Simulation summary

Within PBEsol+DMFT, substitutional nitrogen on the oxygen site in infinite-layer CaCuO2 (1 in 16) is found to have a largest long-lived d-shell local moment in the paramagnetic state of 0.442 Bohr magnetons and a largest unscreened (instantaneous) d-shell local moment of 0.892 Bohr magnetons.
Within PBEsol+DMFT, HfTi2N2 [Immm, no. 71] is found to have a largest long-lived d-shell local moment in the paramagnetic state of 0.084 Bohr magnetons, a largest unscreened (instantaneous) d-shell local moment of 1.505 Bohr magnetons and a quasiparticle mass renormalisation of 1.143.
Within PBEsol+DMFT, TiSnTaS6 [R3, no. 146] (+1.6% biaxial strain in the (0001) plane, other dimensions held) is found to have a largest long-lived d-shell local moment in the paramagnetic state of 0.046 Bohr magnetons, a largest unscreened (instantaneous) d-shell local moment of 1.449 Bohr magnetons and a quasiparticle mass renormalisation of 1.051.
An ultrathin sheet of Mn2SSe2 (two layers, turned 180°, Se over Se) was studied in PBEsol+DMFT, where its largest long-lived d-shell local moment in the paramagnetic state equals 3.811 Bohr magnetons and its largest unscreened (instantaneous) d-shell local moment equals 3.953 Bohr magnetons.
Mn3FeAl4 [P4/mmm, no. 123] (-3% uniaxial strain along [001]) was studied in PBEsol+DMFT, where its largest long-lived d-shell local moment in the paramagnetic state equals 2.117 Bohr magnetons and its largest unscreened (instantaneous) d-shell local moment equals 2.655 Bohr magnetons.
Ge2MnTe4 [R-3m, no. 166] (+1% biaxial strain in the (0001) plane) was studied in PBEsol+DMFT, where its largest long-lived d-shell local moment in the paramagnetic state equals 3.641 Bohr magnetons and its largest unscreened (instantaneous) d-shell local moment equals 3.786 Bohr magnetons.
SrPdO3 [P6322, no. 182] was studied in PBEsol+DMFT, where its largest long-lived d-shell local moment in the paramagnetic state equals 0.038 Bohr magnetons and its largest unscreened (instantaneous) d-shell local moment equals 1.107 Bohr magnetons.
Co2Pd6Ni [Fmmm, no. 69] (-1.5% biaxial strain in the (001) plane) was studied in PBEsol+DMFT, where its largest long-lived d-shell local moment in the paramagnetic state equals 1.892 Bohr magnetons and its largest unscreened (instantaneous) d-shell local moment equals 2.007 Bohr magnetons.
Sr2NbO4 [I4/mmm, no. 139] (+2% uniaxial strain along [110]) was studied in PBEsol+DMFT, where its largest long-lived d-shell local moment in the paramagnetic state equals 0.370 Bohr magnetons, its largest unscreened (instantaneous) d-shell local moment equals 1.492 Bohr magnetons and its quasiparticle mass renormalisation equals 1.400.
Within PBEsol+DMFT, HfNb3N4 [Pmm2, no. 25] is found to have a largest long-lived d-shell local moment in the paramagnetic state of 0.135 Bohr magnetons, a largest unscreened (instantaneous) d-shell local moment of 1.578 Bohr magnetons and a quasiparticle mass renormalisation of 1.076.
Within PBEsol+DMFT, TaRu4Au [F-43m] (on the lattice of TaFe4Au) is found to have a largest long-lived d-shell local moment in the paramagnetic state of 0.131 Bohr magnetons, a largest unscreened (instantaneous) d-shell local moment of 1.515 Bohr magnetons and a quasiparticle mass renormalisation of 1.173.
A neutral cobalt vacancy defect in CoCrP2 [Pmc21, no. 26] (32-atom cell) was studied in PBEsol+DMFT, where its largest long-lived d-shell local moment in the paramagnetic state equals 0.676 Bohr magnetons and its largest unscreened (instantaneous) d-shell local moment equals 2.023 Bohr magnetons.